Calculated properties

Within r²SCAN, α-MnTe (P63/mmc, #194) is found to have a ΔE_hull of 48 meV/atom, a cohesive energy of 3.31 eV per atom, a crystal density of 6.19 g/cm³ and an energy of formation including the spin-orbit interaction of -0.548 eV per atom. When it is measured, the cohesive energy is 585 kJ/mol (heats of formation), the density is 6 g/cm³ (hexagonal, 298 K) and the formation enthalpy is -26.6 kcal/mol, or -0.577 eV/atom (298 K, calorimetry).
Within r²SCAN+U+rVV10, Br3Fe (R-3, #148) (at 300 K) is found to have a median speed of heat-carrying phonons along the lowest-κ direction of 1.3 km s⁻¹ and a median lifetime of the phonons responsible for heat conduction along the hardest heat-flow direction of 17 ps.